Calculated properties

InFe$_2$Nb (Fm$\bar{3}$m, no. 225) by r2SCAN -> cell volume 225.7 Å³, number of atoms in the cell 16
Pd$_2$GeSi (Pmn2$_1$, no. 31) by SevenNet-l3i5 (machine-learned potential) -> cell volume 127.5 Å³, number of formula units Z 2
Ag$_3$Pt$_5$ (Amm2, no. 38) by PET-OMAD-S (machine-learned potential) -> cell volume (16 atoms) 247.9 Å³
YTiRu2 (P4/mmm) by LDA -> cell volume 64.43 Å³, number of atoms in the cell 4
zinc-blende AlAs by GFN1-xTB (tight binding) -> cell volume (Z = 4) 173.7 Å³
Al$_2$AgBa$_2$O$_6$ (C2/m, no. 12) by PBEsol -> cell volume (22 atoms) 369.5 Å³
SnPb$_2$MgTe$_4$ (P2/m, no. 10) by LDA -> cell volume 241.3 Å³, number of atoms in the cell 8, volume per atom 30.16 Å³
ullmannite-type PdSbS by r2SCAN -> cell volume (Z = 4) 243.5 Å³
In$_2$PSb (R3m, no. 160) by PET-OMAD-S (machine-learned potential) -> cell volume (hexagonal axes) 357.1 Å³, number of formula units Z 3
AlP$_3$O$_9$ (R$\bar{3}$, no. 148) by r2SCAN+rVV10 -> cell volume (hexagonal axes, 234 atoms) 3875 Å³, volume per atom 16.56 Å³
InLaN$_2$ (Pnma, no. 62) by HSE06 -> cell volume 245.1 Å³, number of formula units Z 4, volume per atom 15.32 Å³
Ca$_2$SBr$_2$ (Pnma, no. 62) by r2SCAN+rVV10 -> cell volume 513.0 Å³, number of atoms in the cell 20
YCa$_2$SbO$_6$ (P2$_1$/c, no. 14) by PBE -> cell volume (Z = 2) 268.6 Å³
YHf2Al6 (P6/mmm) by LDA -> cell volume (9 atoms) 159.5 Å³, volume per atom 17.72 Å³
W2B3 (Cmcm) by PET-OMat-S (machine-learned potential) -> cell volume (20 atoms) 190.6 Å³, volume per atom 9.530 Å³
TaP (P63/mmc) by MACE-MPA-0 (machine-learned potential) -> cell volume (Z = 4) 121.1 Å³, volume per atom 15.14 Å³
SnAu$_3$ (Pmmn, no. 59) by r2SCAN -> cell volume (Z = 2) 152.9 Å³, volume per atom 19.11 Å³
ZnBeGe$_2$N$_4$ (I$\bar{4}$, no. 82) by PBEsol -> cell volume (Z = 2) 163.5 Å³
Au$_7$InO$_4$ (C2/m, no. 12) by SevenNet-l3i5 (machine-learned potential) (remark: doubtful: it relaxed to a cell whose proportions differ from the given one's by over 8%) -> cell volume (Z = 2) 419.5 Å³, volume per atom 17.48 Å³
SiIn (I-4m2) by PBEsol -> cell volume (4 atoms) 82.48 Å³
Pt (Fm$\bar{3}$m, no. 225) by PBEsol -> cell volume 60.28 Å³, number of atoms in the cell 4, volume per atom 15.07 Å³
ThNa$_2$S$_3$ (C2/m, no. 12) by HSEsol -> cell volume 572.2 Å³, number of atoms in the cell 24
Y4CS2 (Cmmm) by r2SCAN -> cell volume 317.7 Å³, number of atoms in the cell 14
MgSe$_2$O$_5$ (Pbcn, no. 60) by r2SCAN -> cell volume (Z = 4) 428.8 Å³